At the MACE-MPA-0 (machine-learned potential) level, Cd2BeSSe2 [P3m1] shows an elastic tensor component C$_{44}$ of 10.53 GPa, a Poisson's ratio (Hill) of 0.358, a v$_L$ (polycrystal) of 3.883 km s⁻¹, a v$_t$ (polycrystal) of 1.824 km s⁻¹ and a Debye temperature from elastic constants of 211.1 K.
At the r2SCAN level, YLuHgO2 [I4mm] shows a lowest zone-center optical phonon frequency (negative if imaginary) of 63.73 cm^-1.
At the r2SCAN level, FeRh2S4 [Fd-3m] shows an energy above hull (E$_{hull}$) of 0.0 meV per atom, a cohesive energy per atom of 4.51 eV atom⁻¹ and a ρ of 5.35 g/cm^3.
At the r2SCAN level, the hafnium-silicon pair (Hf$_{\mathrm{Al}}$–Si$_{\mathrm{Al}}$) in alpha-Al$_2$O$_3$ [R$\bar{3}$c] shows a metastable double donor level (2+/+) above E$_v$ of 5.20 eV, a metastable donor level (+/0) above E$_v$ of 4.14 eV, a metastable acceptor level (0/−) above E$_v$ of 6.93 eV, a metastable double acceptor level (−/2−) above E$_v$ of 6.34 eV and a metastable triple acceptor level (2−/3−) above E$_v$ of 7.05 eV.
At the PBEsol level, kotulskite (PdTe) [P6$_3$/mmc] (-2.25% axial strain along [0001] at fixed cross-section) shows a lowest zone-center optical phonon frequency (negative if imaginary) of 74.30 cm^-1.
At the HSE06 level, monoclinic AgMnP$_2$O$_7$ [P2$_1$/c] shows a computed energy gap of 2.81 eV.
According to r2SCAN+rVV10, orthorhombic C$_8$H$_4$CuN$_2$O$_4$ [Pnma] has an EFG tensor eigenvalue V$_{zz}$ for Cu of -8.75 ×10²¹ V/m², a quadrupole asymmetry parameter for copper of 0.30, a Cu quadrupolar coupling magnitude of 46.6 MHz, a highest nuclear quadrupole resonance frequency of copper of 23.6 MHz, an EFG tensor eigenvalue V$_{zz}$ for N of -6.71 ×10²¹ V/m² and a quadrupole asymmetry parameter for nitrogen of 0.40.
At the r2SCANh level, ZnBeO2 [Pna21] shows a static dielectric constant ε$_0$ of 8.1.